DFT results

Within r2SCAN+rVV10, the (110) surface of AgBi7O8Cl8 (space group P4mm) is found to have an E$_{surf}$ of 0.83 J/m^2. The (0001) surface of ScRuSi (space group P-62m) (slab: large) was studied in r²SCAN, where its energy of hydrogen adsorption with the regularized-restored SCAN (r²SCAN) functional equals -1.00 eV. ordered Ba$_{0.5}$Sr$_{0.5}$V$_{2}$N$_{4}$ (space group P$\bar{3}$1m) (at 300 K) was studied in r²SCAN, where its third- to second-order force ratio F$_{3}$/F$_{2}$ in percent at classical thermal displacements equals 14, its four-phonon share of heat-carrying phonon scattering in per cent equals 5 and its percentage contribution of tunneling to thermal conductivity equals 5. Within r²SCAN, Hf$_{2}$Zr$_{2}$Al$_{3}$ (space group P6/mmm) is found to have a stiffness coefficient c$_{11}$ of 263 GPa, a stiffness coefficient c$_{12}$ of 45.1 GPa, a stiffness coefficient c$_{13}$ of 57.6 GPa, a stiffness coefficient c$_{33}$ of 224 GPa and a stiffness coefficient c$_{44}$ of 88.7 GPa. LaZnInSe$_{3}$ (space group Pnma) was studied in r2SCAN+rVV10, where its shortest Zn–Se bond length equals 2.43 Å, its shortest La–Se bond length equals 3.01 Å and its shortest In–Se bond length equals 3.09 Å. BaAu$_{6}$Sb$_{4}$ (space group P$\bar{6}$) was studied in r²SCAN, where its electron occupation of the 5p subshell per barium atom equals 6.0, its DOS-weighted average of E − E$_{F}$ over occupied Ba 5p states equals -14.23 eV, its electron occupation of the 5d subshell per gold atom equals 9.7, its DOS-weighted average of E − E$_{F}$ over occupied Au 5d states equals -4.80 eV, its electron occupation of the 5s subshell per antimony atom equals 1.8 and its DOS-weighted average of E − E$_{F}$ over occupied Sb 5s states equals -9.59 eV. La$_{2}$FeRu$_{2}$ (space group Immm) was studied in r2SCAN + spin-orbit coupling, where its m$_{orb}$(La) for M ∥ b equals -0.003 μB. Within HSE, Ta on Si's site in amorphous Si3N4 (mean over sites) (remark: this method failed its lab check in oxides; a learned potential made the glass) is found to have an effective U for charge state 0 of 0.05 eV. TiPdIn$_{2}$ (space group P4/mmm) was studied in r²SCAN, where its Re ε$_{r}$ at 633 nm wavelength equals 1.6 and its imaginary part of the relative permittivity at 633 nm equals 14. Within r²SCAN, Sc$_{4}$PTeSe$_{2}$ (space group P2/m) is found to have a Sc 3d contribution to N(E$_{F}$) in states per eV per Sc atom of 0.85, a P 3p contribution to N(E$_{F}$) in states per eV per P atom of 0.040, a Te 5s contribution to N(E$_{F}$) in states per eV per Te atom of 0.004, a Te 5p contribution to N(E$_{F}$) in states per eV per Te atom of 0.061 and a Se 4p contribution to N(E$_{F}$) in states per eV per Se atom of 0.065. Within r²SCAN, BeAg2SnTe4 (space group I-42m) (+2.25% shear strain between [100] and [001]) is found to have a lowest zone-center optical phonon frequency (negative if imaginary) of 37.89 1/cm. Ba$_{3}$Y (space group Fm$\bar{3}$m) was studied in MS2, where its formation energy equals 0.22 eV atom⁻¹. A neutral vacant Co site in LaCo$_{2}$AsN (space group Cmcm) (Co-rich) was studied in r²SCAN, where its defect formation energy equals 0.34 eV. Within r2SCAN+U, ilmenite-type MnTiO$_{3}$(0001) is found to have a surface ionization potential of 4.62 eV. Within r²SCAN, Bi$_{2}$O$_{3}$ (space group Fdd2) is found to have an E_above_hull of 151 meV atom⁻¹, a cohesive energy of 3.75 eV atom⁻¹, a density of 8.74 g/cm³ and a heat of formation with spin-orbit effects included of -0.954 eV atom⁻¹. Measurements on Bi2O3 (P21/c) find a cohesive energy of 1735.6 kJ/mol (298.15 K, enthalpy of atomisation at 298 K). Measurements on Bi2O3 (monoclinic, P21/c) find a formation enthalpy of -574 kJ/mol, or -1.19 eV/atom (298 K). Measurements on Bi2O3 (α, P21/c) find a density of 9.4 g/cm³ (X-ray density). MgZnTi$_{2}$O$_{6}$ (space group R3) was studied in HSE, where its high-frequency dielectric constant equals 4.46, its refraction index equals 2.11, its Δn equals 0.217, its normal-incidence reflectance below the band gap equals 0.128 and its electronic dipole polarizability equals 13.1 Å³ per formula unit.